Simulation summary

With RPBE against the same structure, we obtain for sodium chromate in Fd-3m (compare: structure) a DFT-RPBE total energy minus that of the lower structure reported for this attempt of 65 meV per atom.